DFT results

At the r2SCAN+rVV10 level, NaBeAs in P4/nmm shows a volume of the unit cell (6 atoms) of 102.2 Å³. At the PET-OMAD-S (machine-learned potential) level, NbRu5Si4 in P4/mmm shows a volume of the unit cell of 129.1 Å³ and a number of atoms in the cell of 10. At the DFT (r2SCAN) level, MnNpO4(OH)2 in P-1 shows a volume of the unit cell of 106.8 Å³ and a number of atoms in the cell of 10. At the rVV10 level, Hf2SnS6 in C2/m shows a volume of the unit cell (Z = 2) of 418.6 Å³ and a volume per atom of 23.26 Å³.